DFT results

| crystal | symmetry | method | result |
|---|---|---|---|
| Hf4SbAsP2 | P-6m2 | r2SCAN | E_hull 4 meV/atom; cohesion energy 5.93 eV/atom; DOS(E_F) 0.21 per eV per atom; band-structure Sommerfeld coefficient γ_band 3.92 mJ/(mol K²); density ρ 10.3 g cm⁻³; formation energy per atom including spin-orbit coupling -1.225 eV/atom |
| SrCo4Si6 (strontium cobalt silicide) | I-42m | r2SCAN | E_hull 163 meV/atom; cohesion energy 4.74 eV/atom; DOS(E_F) 0.36 per eV per atom; band-structure Sommerfeld coefficient γ_band 9.2 mJ/(mol K²); density ρ 5.29 g cm⁻³ |
| intermetallic MnAu5 | P4/mmm | r2SCAN | E_hull 45 meV/atom; cohesion energy 3.51 eV/atom; DOS(E_F) 0.31 per eV per atom; band-structure Sommerfeld coefficient γ_band 4.38 mJ/(mol K²); density ρ 16.71 g cm⁻³; formation energy per atom including spin-orbit coupling -0.123 eV/atom |
| intermetallic ScPdZnAl | F-43m | r2SCAN | E_hull 30 meV/atom; cohesion energy 3.99 eV/atom; DOS(E_F) 0.40 per eV per atom; band-structure Sommerfeld coefficient γ_band 3.76 mJ/(mol K²); density ρ 6.34 g cm⁻³ |
| intermetallic Y2NiRh | P21/m | r2SCAN | E_hull 10 meV/atom; cohesion energy 5.20 eV/atom; DOS(E_F) 0.59 per eV per atom; band-structure Sommerfeld coefficient γ_band 5.60 mJ/(mol K²); density ρ 6.82 g cm⁻³ |
| SnTa3Te6 (tin tantalum telluride) | P63/mcm | r²SCAN+rVV10 | E_hull 73 meV/atom; cohesion energy 4.67 eV/atom; DOS(E_F) 0.38 per eV per atom; band-structure Sommerfeld coefficient γ_band 9.0 mJ/(mol K²); density ρ 8.25 g cm⁻³; formation energy per atom including spin-orbit coupling -0.315 eV/atom |
| Sc2IrSi | P21/m | r2SCAN | E_hull 102 meV/atom; cohesion energy 5.89 eV/atom; DOS(E_F) 0.45 per eV per atom; band-structure Sommerfeld coefficient γ_band 4.24 mJ/(mol K²); density ρ 7.20 g cm⁻³; formation energy per atom including spin-orbit coupling -0.923 eV/atom |
| BaRhIrSb2 (barium rhodium iridium antimonide) | I-4m2 | r²SCAN+rVV10 | E_hull 58 meV/atom; cohesion energy 4.91 eV/atom; DOS(E_F) 0.52 per eV per atom; band-structure Sommerfeld coefficient γ_band 6.10 mJ/(mol K²); density ρ 9.16 g cm⁻³; formation energy per atom including spin-orbit coupling -0.652 eV/atom |
| intermetallic BaLa5Sn3 | P63/mcm | r2SCAN | E_hull 40 meV/atom; cohesion energy 4.20 eV/atom; DOS(E_F) 0.70 per eV per atom; band-structure Sommerfeld coefficient γ_band 14.94 mJ/(mol K²); density ρ 6.54 g cm⁻³; formation energy per atom including spin-orbit coupling -0.706 eV/atom |
| Ca2Pd2Zn3 | C2/m | r2SCAN | E_hull 12 meV/atom; cohesion energy 2.97 eV/atom; DOS(E_F) 0.44 per eV per atom; band-structure Sommerfeld coefficient γ_band 7.28 mJ/(mol K²); density ρ 5.92 g cm⁻³ |
| intermetallic Sc8RhZn2 | C2/m | r2SCAN | E_hull 39 meV/atom; cohesion energy 4.02 eV/atom; DOS(E_F) 0.64 per eV per atom; band-structure Sommerfeld coefficient γ_band 16.7 mJ/(mol K²); density ρ 4.27 g cm⁻³ |
| intermetallic MgZr3Mn2 | P4/mmm | r2SCAN | E_hull 86 meV/atom; cohesion energy 4.21 eV/atom; DOS(E_F) 0.72 per eV per atom; band-structure Sommerfeld coefficient γ_band 10.14 mJ/(mol K²); density ρ 5.54 g cm⁻³ |
| intermetallic Ta7Nb2Pd | P-1 | r2SCAN | E_hull 50 meV/atom; cohesion energy 7.31 eV/atom; DOS(E_F) 0.95 per eV per atom; band-structure Sommerfeld coefficient γ_band 22.3 mJ/(mol K²); density ρ 14.65 g cm⁻³; formation energy per atom including spin-orbit coupling -0.044 eV/atom |
| Zr3Co4As4 (zirconium cobalt arsenide) | Pm | r2SCAN | E_hull 78 meV/atom; cohesion energy 5.00 eV/atom; DOS(E_F) 0.37 per eV per atom; band-structure Sommerfeld coefficient γ_band 9.6 mJ/(mol K²); density ρ 7.61 g cm⁻³ |
| Sr2Zn4AlGe3 (strontium zinc aluminum germanide) | P-4m2 | r2SCAN | E_hull 23 meV/atom; cohesion energy 2.89 eV/atom; DOS(E_F) 0.22 per eV per atom; band-structure Sommerfeld coefficient γ_band 5.1 mJ/(mol K²); density ρ 5.63 g cm⁻³ |
| Y2Pd3Ge4 (yttrium palladium germanide) | Cmce | r2SCAN | E_hull 61 meV/atom; cohesion energy 4.77 eV/atom; DOS(E_F) 0.42 per eV per atom; band-structure Sommerfeld coefficient γ_band 8.82 mJ/(mol K²); density ρ 8.06 g cm⁻³ |